Computed values

r2SCAN predicts that HfZr4TiSn2 (C2/m) has a cell volume of 343.8 Å³ and a number of atoms in the cell of 16. MS-B86bl predicts that orthorhombic Cu2In (Cmcm, No. 63) has a cell volume of 178.4 Å³ and a number of atoms in the cell of 12. r2SCAN+SOC gives monoclinic CaLaPt4 (C2/m, No. 12) a cell volume (Z = 2) of 267.5 Å³. r2SCAN+rVV10 predicts that monoclinic LuAl3O6 (P21/c, No. 14) has a cell volume of 754.4 Å³, a number of atoms in the cell of 80 and a volume per atom of 9.430 Å³.